DFT results

amorphous Fe₅₀Co₃₈B₁₂ alloy by r2SCAN meta-GGA (remark: a learned potential made the glass) -> harmonic lattice specific heat C_V at 100 K 0.235 J g⁻¹ K⁻¹, harmonic lattice specific heat C_V at 150 K 0.326 J g⁻¹ K⁻¹, harmonic lattice specific heat C_V at 200 K 0.378 J g⁻¹ K⁻¹, harmonic lattice specific heat C_V at 250 K 0.409 J g⁻¹ K⁻¹, harmonic lattice specific heat C_V at 300 K 0.428 J g⁻¹ K⁻¹, harmonic lattice specific heat C_V at 400 K 0.450 J g⁻¹ K⁻¹
a-(SiO₂)₀.₄₉₄(Al₂O₃)₀.₁₅₄(GeO₂)₀.₂₇₂(B₂O₃)₀.₀₈ by r2SCAN+rVV10 (remark: a learned potential made the glass; the cells have voids) -> harmonic lattice specific heat C_V at 500 K 0.872 J g⁻¹ K⁻¹, harmonic lattice specific heat C_V at 600 K 0.925 J g⁻¹ K⁻¹
amorphous Ni63Si20B17 by r2SCAN meta-GGA (remark: a learned potential made the glass) -> harmonic lattice specific heat C_V at 500 K 0.527 J g⁻¹ K⁻¹, harmonic lattice specific heat C_V at 600 K 0.537 J g⁻¹ K⁻¹
amorphous Fe₈₃B₁₇ alloy by r2SCAN meta-GGA (remark: a learned potential made the glass) -> harmonic lattice specific heat C_V at 500 K 0.490 J g⁻¹ K⁻¹, harmonic lattice specific heat C_V at 600 K 0.498 J g⁻¹ K⁻¹
amorphous Fe₆₆Co₂₄B₁₀ alloy by r2SCAN meta-GGA (remark: a learned potential made the glass) -> harmonic lattice specific heat C_V at 100 K 0.236 J g⁻¹ K⁻¹, harmonic lattice specific heat C_V at 150 K 0.328 J g⁻¹ K⁻¹, harmonic lattice specific heat C_V at 200 K 0.378 J g⁻¹ K⁻¹, harmonic lattice specific heat C_V at 250 K 0.408 J g⁻¹ K⁻¹, harmonic lattice specific heat C_V at 300 K 0.427 J g⁻¹ K⁻¹, harmonic lattice specific heat C_V at 400 K 0.448 J g⁻¹ K⁻¹
a-Si₀.₆₅B₀.₃₅O₀.₄₈₂N₀.₈₉₅ by r2SCAN+rVV10 (remark: a learned potential made the glass) -> harmonic lattice specific heat C_V at 500 K 1.04 J g⁻¹ K⁻¹, harmonic lattice specific heat C_V at 600 K 1.12 J g⁻¹ K⁻¹
a-In₁₀Ge₃₈Se₅₂ by r2SCAN+rVV10 (remark: a learned potential made the glass) -> harmonic lattice specific heat C_V at 100 K 0.223 J g⁻¹ K⁻¹, harmonic lattice specific heat C_V at 150 K 0.264 J g⁻¹ K⁻¹, harmonic lattice specific heat C_V at 200 K 0.282 J g⁻¹ K⁻¹, harmonic lattice specific heat C_V at 250 K 0.292 J g⁻¹ K⁻¹, harmonic lattice specific heat C_V at 300 K 0.298 J g⁻¹ K⁻¹, harmonic lattice specific heat C_V at 400 K 0.303 J g⁻¹ K⁻¹
a-(ZnO)₀.₇₄(MgO)₀.₂₆ by r2SCAN+rVV10 (remark: a learned potential made the glass) -> harmonic lattice specific heat C_V at 100 K 0.248 J g⁻¹ K⁻¹, harmonic lattice specific heat C_V at 150 K 0.362 J g⁻¹ K⁻¹, harmonic lattice specific heat C_V at 200 K 0.450 J g⁻¹ K⁻¹, harmonic lattice specific heat C_V at 250 K 0.514 J g⁻¹ K⁻¹, harmonic lattice specific heat C_V at 300 K 0.558 J g⁻¹ K⁻¹, harmonic lattice specific heat C_V at 400 K 0.613 J g⁻¹ K⁻¹
amorphous Fe₄₄Co₁₇Si₁₄P₂₅ alloy by r2SCAN meta-GGA (remark: a learned potential made the glass) -> harmonic lattice specific heat C_V at 100 K 0.242 J g⁻¹ K⁻¹, harmonic lattice specific heat C_V at 150 K 0.350 J g⁻¹ K⁻¹, harmonic lattice specific heat C_V at 200 K 0.413 J g⁻¹ K⁻¹, harmonic lattice specific heat C_V at 250 K 0.451 J g⁻¹ K⁻¹, harmonic lattice specific heat C_V at 300 K 0.475 J g⁻¹ K⁻¹, harmonic lattice specific heat C_V at 400 K 0.501 J g⁻¹ K⁻¹
amorphous Si66Ba18Al16 oxynitride with 59% N by r2SCAN+rVV10 (remark: a learned potential made the glass) -> harmonic lattice specific heat C_V at 100 K 0.185 J g⁻¹ K⁻¹, harmonic lattice specific heat C_V at 150 K 0.293 J g⁻¹ K⁻¹, harmonic lattice specific heat C_V at 200 K 0.388 J g⁻¹ K⁻¹, harmonic lattice specific heat C_V at 250 K 0.469 J g⁻¹ K⁻¹, harmonic lattice specific heat C_V at 300 K 0.536 J g⁻¹ K⁻¹, harmonic lattice specific heat C_V at 400 K 0.635 J g⁻¹ K⁻¹
amorphous Nb39Hf33Zr28 oxide by r2SCAN+rVV10 (remark: a learned potential made the glass) -> harmonic lattice specific heat C_V at 500 K 0.453 J g⁻¹ K⁻¹, harmonic lattice specific heat C_V at 600 K 0.469 J g⁻¹ K⁻¹
amorphous Cu57Y43 by r2SCAN meta-GGA (remark: a learned potential made the glass) -> harmonic lattice specific heat C_V at 500 K 0.331 J g⁻¹ K⁻¹, harmonic lattice specific heat C_V at 600 K 0.332 J g⁻¹ K⁻¹
a-(HfO₂)₀.₇₈₈(SiO₂)₀.₁₇₆(Al₂O₃)₀.₀₃₆ by r2SCAN+rVV10 (remark: a learned potential made the glass) -> harmonic lattice specific heat C_V at 100 K 0.126 J g⁻¹ K⁻¹, harmonic lattice specific heat C_V at 150 K 0.189 J g⁻¹ K⁻¹, harmonic lattice specific heat C_V at 200 K 0.239 J g⁻¹ K⁻¹, harmonic lattice specific heat C_V at 250 K 0.278 J g⁻¹ K⁻¹, harmonic lattice specific heat C_V at 300 K 0.307 J g⁻¹ K⁻¹, harmonic lattice specific heat C_V at 400 K 0.347 J g⁻¹ K⁻¹
a-(TiO₂)₀.₆₁(PbO)₀.₃₉ by r2SCAN+rVV10 (remark: a learned potential made the glass) -> harmonic lattice specific heat C_V at 500 K 0.432 J g⁻¹ K⁻¹, harmonic lattice specific heat C_V at 600 K 0.445 J g⁻¹ K⁻¹
amorphous Ca₅₉Zr₂₀Ti₁₆P₅ alloy by r2SCAN meta-GGA (remark: a learned potential made the glass; the alloy has partly unmixed) -> harmonic lattice specific heat C_V at 100 K 0.353 J g⁻¹ K⁻¹, harmonic lattice specific heat C_V at 150 K 0.417 J g⁻¹ K⁻¹, harmonic lattice specific heat C_V at 200 K 0.445 J g⁻¹ K⁻¹, harmonic lattice specific heat C_V at 250 K 0.460 J g⁻¹ K⁻¹, harmonic lattice specific heat C_V at 300 K 0.468 J g⁻¹ K⁻¹, harmonic lattice specific heat C_V at 400 K 0.477 J g⁻¹ K⁻¹
amorphous Zr73Al27 by r2SCAN meta-GGA (remark: a learned potential made the glass) -> harmonic lattice specific heat C_V at 500 K 0.330 J g⁻¹ K⁻¹, harmonic lattice specific heat C_V at 600 K 0.332 J g⁻¹ K⁻¹
a-(In₂O₃)₀.₈₅₂(HfO₂)₀.₁₄₈ by r2SCAN+rVV10 (remark: a learned potential made the glass) -> harmonic lattice specific heat C_V at 100 K 0.159 J g⁻¹ K⁻¹, harmonic lattice specific heat C_V at 150 K 0.230 J g⁻¹ K⁻¹, harmonic lattice specific heat C_V at 200 K 0.283 J g⁻¹ K⁻¹, harmonic lattice specific heat C_V at 250 K 0.322 J g⁻¹ K⁻¹, harmonic lattice specific heat C_V at 300 K 0.349 J g⁻¹ K⁻¹, harmonic lattice specific heat C_V at 400 K 0.382 J g⁻¹ K⁻¹
amorphous Fe75.8Si13B9Nb2Ag0.2 by r2SCAN meta-GGA (remark: a learned potential made the glass) -> harmonic lattice specific heat C_V at 500 K 0.480 J g⁻¹ K⁻¹, harmonic lattice specific heat C_V at 600 K 0.487 J g⁻¹ K⁻¹
amorphous Hf oxynitride with 31% N by r2SCAN+rVV10 (remark: a learned potential made the glass) -> harmonic lattice specific heat C_V at 500 K 0.296 J g⁻¹ K⁻¹, harmonic lattice specific heat C_V at 600 K 0.306 J g⁻¹ K⁻¹
an amorphous solid of 100.0% C by atoms, at 2.8 g/cm³ by r2SCAN+rVV10 (remark: a learned potential made the glass) -> harmonic lattice specific heat C_V at 500 K 1.24 J g⁻¹ K⁻¹, harmonic lattice specific heat C_V at 600 K 1.42 J g⁻¹ K⁻¹
amorphous Al64Zn36 oxide by r2SCAN+rVV10 (remark: a learned potential made the glass) -> harmonic lattice specific heat C_V at 500 K 0.801 J g⁻¹ K⁻¹, harmonic lattice specific heat C_V at 600 K 0.837 J g⁻¹ K⁻¹
a-(HfO₂)₀.₉₄₂(Ta₂O₅)₀.₀₅₈ by r2SCAN+rVV10 (remark: a learned potential made the glass) -> harmonic lattice specific heat C_V at 100 K 0.116 J g⁻¹ K⁻¹, harmonic lattice specific heat C_V at 150 K 0.171 J g⁻¹ K⁻¹, harmonic lattice specific heat C_V at 200 K 0.215 J g⁻¹ K⁻¹, harmonic lattice specific heat C_V at 250 K 0.247 J g⁻¹ K⁻¹, harmonic lattice specific heat C_V at 300 K 0.272 J g⁻¹ K⁻¹, harmonic lattice specific heat C_V at 400 K 0.303 J g⁻¹ K⁻¹
a-Sn₈Ge₃₉Te₅₃ by r2SCAN+rVV10 (remark: a learned potential made the glass) -> harmonic lattice specific heat C_V at 100 K 0.189 J g⁻¹ K⁻¹, harmonic lattice specific heat C_V at 150 K 0.212 J g⁻¹ K⁻¹, harmonic lattice specific heat C_V at 200 K 0.222 J g⁻¹ K⁻¹, harmonic lattice specific heat C_V at 250 K 0.227 J g⁻¹ K⁻¹, harmonic lattice specific heat C_V at 300 K 0.230 J g⁻¹ K⁻¹, harmonic lattice specific heat C_V at 400 K 0.233 J g⁻¹ K⁻¹
a-Si₁₉C₅₀H₃₁ (at.%, mass density 1.668 g cm⁻³) by r2SCAN+rVV10 (remark: a learned potential made the glass) -> harmonic lattice specific heat C_V at 100 K 0.284 J g⁻¹ K⁻¹, harmonic lattice specific heat C_V at 150 K 0.466 J g⁻¹ K⁻¹, harmonic lattice specific heat C_V at 200 K 0.637 J g⁻¹ K⁻¹, harmonic lattice specific heat C_V at 250 K 0.793 J g⁻¹ K⁻¹, harmonic lattice specific heat C_V at 300 K 0.934 J g⁻¹ K⁻¹, harmonic lattice specific heat C_V at 400 K 1.17 J g⁻¹ K⁻¹
a-Zr₅₀Ir₁₀N₄₀ (at.%) by r2SCAN meta-GGA (remark: a learned potential made the glass) -> harmonic lattice specific heat C_V at 100 K 0.152 J g⁻¹ K⁻¹, harmonic lattice specific heat C_V at 150 K 0.210 J g⁻¹ K⁻¹, harmonic lattice specific heat C_V at 200 K 0.250 J g⁻¹ K⁻¹, harmonic lattice specific heat C_V at 250 K 0.277 J g⁻¹ K⁻¹, harmonic lattice specific heat C_V at 300 K 0.295 J g⁻¹ K⁻¹, harmonic lattice specific heat C_V at 400 K 0.317 J g⁻¹ K⁻¹
amorphous Ti₅₅La₂₇Nb₁₈ alloy by r2SCAN meta-GGA (remark: a learned potential made the glass; the alloy has partly unmixed) -> harmonic lattice specific heat C_V at 100 K 0.220 J g⁻¹ K⁻¹, harmonic lattice specific heat C_V at 150 K 0.261 J g⁻¹ K⁻¹, harmonic lattice specific heat C_V at 200 K 0.280 J g⁻¹ K⁻¹, harmonic lattice specific heat C_V at 250 K 0.290 J g⁻¹ K⁻¹, harmonic lattice specific heat C_V at 300 K 0.296 J g⁻¹ K⁻¹, harmonic lattice specific heat C_V at 400 K 0.302 J g⁻¹ K⁻¹
amorphous Zn52Ga38Si10 oxide by r2SCAN+rVV10 (remark: a learned potential made the glass) -> harmonic lattice specific heat C_V at 100 K 0.229 J g⁻¹ K⁻¹, harmonic lattice specific heat C_V at 150 K 0.329 J g⁻¹ K⁻¹, harmonic lattice specific heat C_V at 200 K 0.407 J g⁻¹ K⁻¹, harmonic lattice specific heat C_V at 250 K 0.466 J g⁻¹ K⁻¹, harmonic lattice specific heat C_V at 300 K 0.510 J g⁻¹ K⁻¹, harmonic lattice specific heat C_V at 400 K 0.568 J g⁻¹ K⁻¹
a-(SiO₂)₀.₆₈₄(Al₂O₃)₀.₃₁₆ by r2SCAN+rVV10 (remark: a learned potential made the glass) -> harmonic lattice specific heat C_V at 500 K 0.991 J g⁻¹ K⁻¹, harmonic lattice specific heat C_V at 600 K 1.05 J g⁻¹ K⁻¹
a-Si₀.₆₁Al₀.₁₅Mg₀.₁₃B₀.₁₁O₀.₇₆₄N₀.₆₅₁ by r2SCAN+rVV10 (remark: a learned potential made the glass) -> harmonic lattice specific heat C_V at 500 K 1.01 J g⁻¹ K⁻¹, harmonic lattice specific heat C_V at 600 K 1.07 J g⁻¹ K⁻¹